DFT results

PBEsol+U+V gives CaLaFeTaO₆ in Pc, monoclinic (element: Fe) a mean linear-response U of 7.51 eV, a linear-response inter-site V averaged over the ligands of 0.92 eV and a d character of the VBM (PBEsol+U+V) of 26 %.